According to DFT (r2SCAN), Y3Mg3PdZn2 (P-62m, no. 189) has an absorption of a small sphere in water (400 to 700 nm) of 27 μm²/μm³ and an absorption of a small sphere in water (700 to 1350 nm) of 6.2 μm²/μm³. At the DFT (r2SCAN) level, LuSi (Cmcm, no. 63) shows an absorption of a small sphere in water (400 to 700 nm) of 12 μm²/μm³ and an absorption of a small sphere in water (700 to 1350 nm) of 7.5 μm²/μm³. At the DFT (r2SCAN) level, Sr2CaPt9 (R-3m, no. 166) shows an absorption of a small sphere in water (400 to 700 nm) of 18 μm²/μm³ and an absorption of a small sphere in water (700 to 1350 nm) of 4.0 μm²/μm³. At the DFT (r2SCAN) level, UCoAl (P-62m, no. 189) shows an absorption of a small sphere in water (400 to 700 nm) of 11 μm²/μm³ and an absorption of a small sphere in water (700 to 1350 nm) of 3.4 μm²/μm³. According to DFT (r2SCAN), Cr4RuPd (F-43m, no. 216) has an absorption of a small sphere in water (400 to 700 nm) of 6.9 μm²/μm³ and an absorption of a small sphere in water (700 to 1350 nm) of 3.0 μm²/μm³. At the DFT (r2SCAN) level, Mg6Ga5Bi (Cmmm, no. 65) shows an absorption of a small sphere in water (400 to 700 nm) of 10 μm²/μm³ and an absorption of a small sphere in water (700 to 1350 nm) of 2.3 μm²/μm³. According to DFT (r2SCAN), Ti5GaSb2 (I4/mcm, no. 140) has an absorption of a small sphere in water (400 to 700 nm) of 16 μm²/μm³ and an absorption of a small sphere in water (700 to 1350 nm) of 6.2 μm²/μm³. According to r2SCAN+rVV10, Sc2BiTe (Pbcm) has an absorption of a small sphere in water (400 to 700 nm) of 14 μm²/μm³ and an absorption of a small sphere in water (700 to 1350 nm) of 6.8 μm²/μm³. At the DFT (r2SCAN) level, La2Ni3GaGe4 (P-4m2, no. 115) shows an absorption of a small sphere in water (400 to 700 nm) of 15 μm²/μm³ and an absorption of a small sphere in water (700 to 1350 nm) of 6.8 μm²/μm³. According to DFT (r2SCAN), BaAlGeF (P4/nmm, no. 129) has an absorption of a small sphere in water (400 to 700 nm) of 3.3 μm²/μm³ and an absorption of a small sphere in water (700 to 1350 nm) of 1.4 μm²/μm³. At the DFT (r2SCAN) level, Sc2Bi (P4/nmm, no. 129) shows an absorption of a small sphere in water (400 to 700 nm) of 13 μm²/μm³ and an absorption of a small sphere in water (700 to 1350 nm) of 6.5 μm²/μm³. According to DFT (r2SCAN), TiTaAl6 (P4/mmm, no. 123) has an absorption of a small sphere in water (400 to 700 nm) of 7.2 μm²/μm³ and an absorption of a small sphere in water (700 to 1350 nm) of 3.4 μm²/μm³. According to DFT (r2SCAN), LaY5Al6 (Immm) has an absorption of a small sphere in water (400 to 700 nm) of 12 μm²/μm³ and an absorption of a small sphere in water (700 to 1350 nm) of 2.9 μm²/μm³. At the DFT (r2SCAN) level, Mn2Co2Ni2InAl (P-4m2) shows an absorption of a small sphere in water (400 to 700 nm) of 15 μm²/μm³ and an absorption of a small sphere in water (700 to 1350 nm) of 8.0 μm²/μm³. At the DFT (r2SCAN) level, LaMgIn4O8 (R3m, no. 160) shows an absorption of a small sphere in water (400 to 700 nm) of 5.0 μm²/μm³ and an absorption of a small sphere in water (700 to 1350 nm) of 12 μm²/μm³. At the DFT (r2SCAN) level, Sc5RhAg4 (P4/mmm, no. 123) shows an absorption of a small sphere in water (400 to 700 nm) of 26 μm²/μm³ and an absorption of a small sphere in water (700 to 1350 nm) of 9.9 μm²/μm³. At the DFT (r2SCAN) level, NaEuS2 (R-3m, no. 166) shows an absorption of a small sphere in water (400 to 700 nm) of 6.3 μm²/μm³ and an absorption of a small sphere in water (700 to 1350 nm) of 7.6 μm²/μm³. According to DFT (r2SCAN), Ti4SiPN2 (P-6m2, no. 187) has an absorption of a small sphere in water (400 to 700 nm) of 14 μm²/μm³ and an absorption of a small sphere in water (700 to 1350 nm) of 4.5 μm²/μm³. According to DFT (r2SCAN), Au8Ge2Bi (C2/m, no. 12) has an absorption of a small sphere in water (400 to 700 nm) of 15 μm²/μm³ and an absorption of a small sphere in water (700 to 1350 nm) of 3.1 μm²/μm³. At the DFT (r2SCAN) level, BaCu2Al9 (I41/amd, no. 141) shows an absorption of a small sphere in water (400 to 700 nm) of 9.2 μm²/μm³ and an absorption of a small sphere in water (700 to 1350 nm) of 2.0 μm²/μm³. According to DFT (r2SCAN), CaPt4Au8 (I4/mmm, no. 139) has an absorption of a small sphere in water (400 to 700 nm) of 20 μm²/μm³ and an absorption of a small sphere in water (700 to 1350 nm) of 5.6 μm²/μm³. At the DFT (r2SCAN) level, Ni2RhPt3 (P4/mmm, no. 123) shows an absorption of a small sphere in water (400 to 700 nm) of 12 μm²/μm³ and an absorption of a small sphere in water (700 to 1350 nm) of 2.7 μm²/μm³. According to DFT (r2SCAN), BaYSn2 (P4/mmm, no. 123) has an absorption of a small sphere in water (400 to 700 nm) of 17 μm²/μm³ and an absorption of a small sphere in water (700 to 1350 nm) of 7.9 μm²/μm³. According to DFT (r2SCAN), Y6Ag5Ga (Cmmm, no. 65) has an absorption of a small sphere in water (400 to 700 nm) of 26 μm²/μm³ and an absorption of a small sphere in water (700 to 1350 nm) of 8.5 μm²/μm³. According to DFT (r2SCAN), Ru4PdAl5 (P4/mmm) has an absorption of a small sphere in water (400 to 700 nm) of 23 μm²/μm³ and an absorption of a small sphere in water (700 to 1350 nm) of 7.6 μm²/μm³. At the DFT (r2SCAN) level, CaHfRh4Si4 (P4/mmm, no. 123) shows an absorption of a small sphere in water (400 to 700 nm) of 19 μm²/μm³ and an absorption of a small sphere in water (700 to 1350 nm) of 5.2 μm²/μm³. At the DFT (r2SCAN) level, MgAlB14 (Imma, no. 74) shows an absorption of a small sphere in water (400 to 700 nm) of 4.3 μm²/μm³ and an absorption of a small sphere in water (700 to 1350 nm) of 9.8 μm²/μm³. According to DFT (r2SCAN), TaW4Mo5 (P4/mmm) has an absorption of a small sphere in water (400 to 700 nm) of 10 μm²/μm³ and an absorption of a small sphere in water (700 to 1350 nm) of 4.1 μm²/μm³. According to DFT (r2SCAN), Zr2Pt2In (P42/mnm) has an absorption of a small sphere in water (400 to 700 nm) of 13 μm²/μm³ and an absorption of a small sphere in water (700 to 1350 nm) of 4.9 μm²/μm³. At the DFT (r2SCAN) level, Sr2RuGa2 (C2/m, no. 12) shows an absorption of a small sphere in water (400 to 700 nm) of 23 μm²/μm³ and an absorption of a small sphere in water (700 to 1350 nm) of 7.1 μm²/μm³. According to DFT (r2SCAN), GdNiSi2 (Cmcm, no. 63) has an absorption of a small sphere in water (400 to 700 nm) of 16 μm²/μm³ and an absorption of a small sphere in water (700 to 1350 nm) of 7.3 μm²/μm³. At the DFT (r2SCAN) level, BaRuIrSi2 (I-4m2) shows an absorption of a small sphere in water (400 to 700 nm) of 17 μm²/μm³ and an absorption of a small sphere in water (700 to 1350 nm) of 6.9 μm²/μm³.